{"compound": "Sc2TiN3", "space_group": "Immm", "method": "hybrid DFT (HSE06)", "cell volume V (12 atoms) [Å³]": 126.0, "volume per atom [Å³]": 10.50}
{"compound": "CaSiBH", "space_group": "P3m1", "method": "DFT (PBE)", "cell volume V (4 atoms) [Å³]": 51.92, "volume per atom [Å³]": 12.98}
{"compound": "tetragonal Ti2Ni2InBi", "space_group": "I-42d", "method": "vdW-DF3-opt2", "cell volume V [Å³]": 425.7, "number of formula units Z": 4}
{"compound": "trigonal Al2SeS", "space_group": "P-3m1", "method": "r2SCAN+D3(BJ)", "cell volume V [Å³]": 186.6, "number of formula units Z": 2}
{"compound": "La2Mn6Rh7WO24", "space_group": "P-1", "method": "hybrid DFT (HSE06)", "cell volume V [Å³]": 428.0, "number of formula units Z": 1, "volume per atom [Å³]": 10.70}
{"compound": "monoclinic TiMo2NbC4", "space_group": "C2/m", "method": "DFT (PBEsol)", "cell volume V [Å³]": 164.5, "number of formula units Z": 2}
{"compound": "monoclinic Fe2Co5", "space_group": "C2/m", "method": "DFT (PBEsol)", "cell volume V [Å³]": 146.7, "number of formula units Z": 2, "volume per atom [Å³]": 10.48}
{"compound": "tetragonal La2ScZn3Ga4", "space_group": "P-4m2", "method": "DFT (r2SCAN)", "cell volume V [Å³]": 206.7, "number of atoms in the cell": 10, "volume per atom [Å³]": 20.67}
{"compound": "tetragonal HfO2 (hafnium(IV) oxide)", "space_group": "P4_2/nmc", "method": "vdW-DF3-opt1", "cell volume V (6 atoms) [Å³]": 65.63}
{"compound": "SnGe2N4", "space_group": "Imma", "method": "DFT (PBE)", "cell volume V (28 atoms) [Å³]": 318.9}
{"compound": "trigonal TiNi2P2", "space_group": "P-3m1", "method": "WC", "cell volume V (Z = 1) [Å³]": 65.40, "volume per atom [Å³]": 13.08}
{"compound": "orthorhombic TiWGe2Si2", "space_group": "F222", "method": "DFT (PBEsol)", "cell volume V [Å³]": 344.8, "number of atoms in the cell": 24, "volume per atom [Å³]": 14.37}
{"compound": "monoclinic CaCdSn3O8", "space_group": "Cm", "method": "MACE-MPA-0+D3(BJ) (machine-learned potential)", "cell volume V (26 atoms) [Å³]": 361.6}
{"compound": "LaIr2B2N", "space_group": "I4/mmm", "method": "DFT-LDA", "cell volume V [Å³]": 149.2, "number of formula units Z": 2}
{"compound": "monoclinic LiH3SO", "space_group": "C2/m", "method": "rVV10", "cell volume V (24 atoms) [Å³]": 278.5}
{"compound": "tetragonal CaY2", "space_group": "I4/mmm", "method": "DFT (r2SCAN)", "cell volume V (Z = 2) [Å³]": 217.4}
{"compound": "rhombohedral Na3Pu3SbSe8", "space_group": "R-3m", "method": "r2SCAN+rVV10", "cell volume V (hexagonal axes) [Å³]": 1232, "number of formula units Z": 3, "volume per atom [Å³]": 27.37}
{"compound": "tetragonal Ni4In2SnBi5", "space_group": "P-42m", "method": "DFT (r2SCAN)", "cell volume V [Å³]": 270.6, "number of atoms in the cell": 12, "volume per atom [Å³]": 22.55}
{"compound": "rhombohedral In4Te3 (tetraindium tritelluride)", "space_group": "R-3m", "method": "DFT-LDA", "cell volume V (hexagonal axes) [Å³]": 606.7, "number of formula units Z": 3}
{"compound": "triclinic CuV(PO4)2", "space_group": "P-1", "method": "r2SCAN+U", "cell volume V [Å³]": 132.6, "number of formula units Z": 1}
{"compound": "SrSiAs", "space_group": "R3", "method": "DFT (PBEsol)", "cell volume V (hexagonal axes) [Å³]": 904.5, "number of formula units Z": 12}
{"compound": "ScCo2Al", "space_group": "Fm-3m", "method": "DFT (r2SCAN)", "cell volume V [Å³]": 210.4, "number of atoms in the cell": 16}
{"compound": "orthorhombic La3B2N4", "space_group": "Immm", "method": "DFT (r2SCAN)", "cell volume V [Å³]": 256.5, "number of atoms in the cell": 18}
{"compound": "Mg2BO3F", "space_group": "R-3c", "method": "B3LYP", "cell volume V (hexagonal axes) [Å³]": 669.7, "number of atoms in the cell": 42}
{"compound": "monoclinic HfZr3Fe6Al2", "space_group": "Cm", "method": "DFT (r2SCAN)", "cell volume V (24 atoms) [Å³]": 372.5}
{"compound": "TiRuCoGa", "space_group": "F-43m", "method": "rSCAN", "cell volume V (Z = 4) [Å³]": 207.6}
{"compound": "tetragonal Sr4CdF10", "space_group": "I4/m", "method": "DFT (r2SCAN)", "cell volume V [Å³]": 465.3, "number of formula units Z": 2}
{"compound": "G-phase Sc6Co16Si7", "method": "DFT (r2SCAN)", "cell volume V [Å³]": 1467, "number of atoms in the cell": 116, "volume per atom [Å³]": 12.65}
{"compound": "trigonal Mn4Ga2GeC", "space_group": "P-3m1", "method": "DFT (r2SCAN)", "cell volume V [Å³]": 105.9, "number of formula units Z": 1, "volume per atom [Å³]": 13.24}
{"compound": "PbHoCuSe3", "space_group": "Pnma", "method": "DFT (r2SCAN)", "cell volume V [Å³]": 578.4, "number of atoms in the cell": 24}
{"compound": "rhombohedral Cs3Pt2", "space_group": "R-3c", "method": "r2SCAN+rVV10", "cell volume V (hexagonal axes, 30 atoms) [Å³]": 935.7}
{"compound": "cubic RbGdPt4", "space_group": "F-43m", "method": "DFT (r2SCAN)", "cell volume V [Å³]": 469.0, "number of atoms in the cell": 24, "volume per atom [Å³]": 19.54}